First-principles data

Co$_3$Al$_3$Cr$_2$O$_{12}$ (R3, no. 146) by r²SCAN → magnetic moment per formula unit 0.00 μB
Fe$_2$Pt$_3$Mn$_2$ (C2/m, no. 12) by HSE06 (remark: not the ground state) → magnetic moment per formula unit 16.13 μB
NO3Cl (P21) by r2SCAN+D4 → magnetic moment per formula unit 0.00 μB
Rh$_2$In$_3$ (P$\bar{3}$m1, no. 164) by PBEsol → total magnetic moment per formula unit 0.00 μB
VSn3S3Se5 (Pm) by HSE06 (remark: another spin order may be lower) → total magnetic moment 1.00 μB/formula unit
NaGaSn2 (Pna21) by r²SCAN → net moment per formula unit 0.00 μB
CrIr$_3$ (P6$_3$/mmc, no. 194) by PBE → total spin moment 0.62 μB per formula unit
Ti$_3$ReAu$_2$ (P4/mmm, no. 123) by PBEsol+SOC (remark: another spin order may be lower) → total magnetic moment per formula unit 0.90 μB
Li5MgIn2 (R-3m) by r²SCAN → total spin moment 0.00 μB/formula unit
double perovskite K$_2$NaAlH$_6$ by r²SCAN → net magnetic moment 0.00 μB/formula unit
NaBa2Ag6 (P6/mmm) by r²SCAN → magnetic moment per formula unit 0.00 μB
Th$_2$Rh$_2$Cd (P4/mbm, no. 127) by rev-vdW-DF2 → total spin moment per formula unit 0.00 μB
MgFeO2 (P4/mmm) by PBEsol (remark: another spin order may be lower) → net moment 2.88 μB/formula unit
LaLu$_2$BiO$_6$ (Pmn2$_1$, no. 31) by r²SCAN → net magnetic moment 0.00 μB per formula unit
BaSrMnTe$_3$ (Pnma, no. 62) by r2SCAN+rVV10 → magnetic moment per formula unit 0.00 μB
Gd$_2$TiO$_5$ (C2/c, no. 15) by HSE06 → magnetic moment per formula unit 0.00 μB
Na$_2$MnTeO$_6$ (P2$_1$/c, no. 14) by r²SCAN → magnetic moment 3.0 μB/formula unit
KCuO (I4/mmm, no. 139) by r2SCAN+U → magnetic moment per formula unit 0.00 μB
BaMn$_3$Se$_4$ (Cmcm, no. 63) by r²SCAN → magnetic moment 0.00 μB/formula unit
rhombohedral WVS₄ (R3m) by TASK (remark: another spin order may be lower) → total magnetic moment 0.98 μB/formula unit
AgAu$_3$In$_4$Te$_8$ (P1, no. 1) by r2SCAN+rVV10 → magnetic moment per formula unit 0.00 μB
Co2Te2ClBr (Pmm2) by r2SCAN+rVV10 → total magnetic moment 0.22 μB/formula unit
RhSiSe$_3$Cl (C2/m, no. 12) by r2SCAN+rVV10 → magnetic moment 0.00 μB/formula unit
lacunar spinel GaV$_4$S$_8$ (F$\bar{4}$3m, no. 216) by r2SCAN+D4 → magnetic moment 5.00 μB/formula unit